First-principles data

At the DFT-PBE level, Cu5 Pd1 (space group C2/m, no. 12) shows a volume of the conventional unit cell (12 atoms) of 152.6 Å³ and a volume per atom of 12.72 Å³.
According to DFT-r2SCAN, 1T-vanadium(IV) selenide (space group P3̄m1, no. 164) has a cell volume of 64.77 Å³ and a number of atoms in the cell of 3.
According to MACE-MPA-0 (machine-learned potential), Bi1 O6 Ru2 Ti1 (space group R3, no. 146) has a volume of the unit cell (hexagonal axes) of 355.3 Å³, a number of formula units Z of 3 and a volume per atom of 11.84 Å³.
According to DFT-HSE06, S2 Te1 Y2 (space group Immm, no. 71) has a unit-cell volume (Z = 2) of 300.9 Å³.
According to DFT (LDA), Hf3 Se8 Si1 (space group C2/m, no. 12) has a unit-cell volume of 549.7 Å³ and a number of formula units Z of 2.
According to DFT-r2SCAN, Cr1 Ir4 V3 (space group Cmmm, no. 65) has a volume of the unit cell of 218.9 Å³, a number of atoms in the cell of 16 and a volume per atom of 13.68 Å³.
At the DFT-r2SCAN level, Ge1 Se2 Sn1 (space group P4/mmm, no. 123) shows a unit cell volume of 99.25 Å³ and a number of atoms in the cell of 4.
At the HSEsol level, Ba3Ge4S (space group Pnma) shows a unit-cell volume (32 atoms) of 946.2 Å³.